Computed values

r2SCAN+rVV10 predicts that Te-Sb-Se glass (22 at.% Sb and 13 at.% Se, balance Te) (remark: a learned potential made the glass) has a density ρ of 5.75 g cm⁻³.

r2SCAN+rVV10 predicts that 99Ru Mössbauer spectroscopy of RuBr₃ [Pmmn] has a Ru Mössbauer isomer shift with respect to ruthenium metal of -0.65 mm/s, a Ru Mössbauer quadrupole coupling constant e²qQ of 1.24 mm/s, a V_zz(Ru) of 16.1 ×10²¹ V/m² and a quadrupole asymmetry parameter for ruthenium of 0.02.

DFT-r2SCAN gives LaBO3 [Pmma] a density ρ of 4.92 g cm⁻³, a signed distance to the hull of all other phases (positive above) of 41 meV/atom and a cohesive energy E_c of 7.03 eV/atom. When LaBO3 (high-temperature monoclinic, P21/m) is measured, the density is 5.12 g/cm³ (X-ray density).

DFT-PBEsol gives the TaMo(110) surface [I4/mmm] (4.8 Å film) a surface formation energy of 3.39 J/m².

DFT-PBEsol gives Ta3Zr2CN4 [P3m1] a V/N of 11.3 Å3/atom.

DFT-r2SCAN gives La₂Rh₄PdGe₃ [P4̄m2] a small-sphere absorption in water over the 400–700 nm range of 17 μm²/μm³ and a small-sphere absorption in water over the 700–1350 nm range of 5.2 μm²/μm³.

r2SCAN+U predicts that KNa2BaFeTi3Si4O18 [P1] has a shear modulus of 50 GPa and an elastic modulus (E) of 127 GPa.

DFT-r2SCAN predicts that Hf₂TlC MAX phase (remark: without LO-TO splitting) has a highest Γ-point phonon frequency of 597 cm-1.